Calculated properties

## La3CoAl3Si2 (P-62m, no. 189)
DFT-HSE06 results
frequency of the lowest Γ-point optical mode (negative values denote imaginary frequencies): 111.4 1/cm

## C14H16N8O4Pt (P-1, no. 2)
r²SCAN+rVV10 results
ΔEf: -0.12 eV per atom